Simulation summary

We ran r²SCAN+rVV10 with HSE06 band edges on a hexagonal Si3N4(10-10)/cubic K2O(111) stack, coincidence cell 2 and found that its valence offset (film less substrate) is -1.40 eV and its conduction offset (film less substrate) is 1.18 eV.